{"formula": "SrHgSn", "sg": "P63mc", "xc": "DFT-r2SCAN", "solar-weighted absorptance of a planar surface [%]": 42, "LSPR quality factor −ε′/ε″ (λ = 555 nm)": 0.33, "reflectance at 555 nm [%]": 67, "light transmittance τv of a layer of thickness 10 nm under daylight illumination [%]": 14, "reflectance contrast between polarisations at 555 nm [points]": 7, "ωp,mid/ωp,max (principal values)": 1}